Computed values

r2SCAN meta-GGA gives monoclinic NaSbS2 (remark: without LO-TO splitting) a highest Γ-point phonon frequency of 317 cm-1.
r2SCAN meta-GGA predicts that FeNbSb (space group P6_3mc, no. 186) has a density ρ of 8.66 g cm⁻³, an energy relative to competing phases of 215 meV atom⁻¹, a cohesive energy of 4.59 eV/atom and a DOS at EF of 0.00 per eV per atom.
r2SCAN+rVV10 gives ZnLiSiPN4 (space group I-4, no. 82) a density ρ of 4.02 g cm⁻³ and a cohesive energy of 4.88 eV/atom.
DFT (PBE) gives Ta4Cu2O11 (space group P1, no. 1) (spin-unpolarized) a V/N of 12.7 Å³ per atom.
r2SCAN meta-GGA predicts that BeRh3Nb (space group Pm-3m, no. 221) has a V/N of 13.7 Å³ per atom.
r2SCAN meta-GGA predicts that MnCoO4H (space group P2_12_12, no. 18) has a V/N of 7.7 Å³ per atom.
r2SCAN+D3 gives ordered Zr0.5Ti0.5Se2 (space group P2/m, no. 10) a net magnetic moment μ of 0.00 μB per atom.
r2SCAN meta-GGA gives B2 RhHf a solar-weighted absorptance of a planar surface of 38 %, a −ε1/ε2 at 633 nm of 0.95, a reflectivity R(λ = 633 nm) of 60 %, a T_vis (daylight, 10 nm thick film) of 59 %, a difference in %R between polarizations (λ = 633 nm) of 0 points and an intermediate principal plasma energy normalized to the largest of 1.
r2SCAN+rVV10 gives TiCdCu2Se4 (space group P-42m, no. 111) a V/N of 23.7 Å³ per atom.
r2SCAN meta-GGA gives VNiP (space group P4/nmm) a net magnetic moment μ of 0.00 μB per atom.
HSE06 hybrid DFT predicts that SrBiO2I (space group Cmcm) has a computed bandgap of 3.87 eV.
As measured, CuCl (F-43m) has a hole mass of 2 m_e. GFN1-xTB (tight binding) predicts that nantokite (CuCl) has a hole eff. mass (directional harmonic avg.) of 2.404 m_e.